Cl4Zr [P2/c] by revPBE (remark: it relaxed far from the starting structure) → energy of formation -1.81 eV/atom; vs measured: formation enthalpy = -980.52 kJ/mol (polycrystal, 298.15 K, chlorination calorimetry)
Rh2SbSr [R-3m] by r2SCAN → energy of formation -0.60 eV/atom
CaPdAuP2 [I-4m2] by PBEsol → energy of formation -0.69 eV/atom
Ga3Hf2 [Fdd2] by r2SCAN → energy of formation -0.56 eV/atom
Au7GaSr2 [P-4m2] by r2SCAN → energy of formation -0.51 eV/atom
BaNp2S4 [Cmcm] by r2SCAN+rVV10 → energy of formation -2.20 eV/atom
NiMnPdS4 [Imma] by r2SCAN → energy of formation -0.56 eV/atom
AsBaClSr [R3m] by PET-OMat-S (machine-learned potential) → energy of formation -1.75 eV/atom